Ruddlesden–Popper Ti3La2Na2O10 by PET-OMat-S (machine-learned potential) => conventional cell volume 432.3 Å³, number of formula units Z 2
SrLiP in Pnma by PBE => conventional cell volume 261.5 Å³, number of atoms in the cell 12
gray tin (tin) by GFN1-xTB (tight binding) => conventional cell volume (8 atoms) 275.5 Å³
zirconium silicon sulfide in P4/nmm by PBEsol => conventional cell volume (6 atoms) 99.42 Å³
Sn2Te3 in R-3m by optB86b-vdW => conventional cell volume (hexagonal axes) 473.1 Å³, number of atoms in the cell 15, volume per atom 31.54 Å³
In3Se in R-3m by LAK => conventional cell volume (hexagonal axes) 361.8 Å³, number of atoms in the cell 12
AlPd4YMg2 in R-3m by r2SCAN => conventional cell volume (hexagonal axes) 405.8 Å³, number of formula units Z 3
LiH3N3C3S3Cl in R3m by r2SCAN => conventional cell volume (hexagonal axes) 685.3 Å³, number of atoms in the cell 42
C12H8Cl2N4Ni in P21/c by r2SCAN+rVV10 => conventional cell volume 633.4 Å³, number of formula units Z 2, volume per atom 11.73 Å³
Ge3Sn8C in P3m1 by r2SCAN => conventional cell volume (12 atoms) 346.0 Å³
Pd3PtSi8 in C2/m by PBEsol => conventional cell volume (24 atoms) 374.4 Å³
InGa2P3 in P3m1 by PBEsol => conventional cell volume 130.8 Å³, number of formula units Z 1, volume per atom 21.80 Å³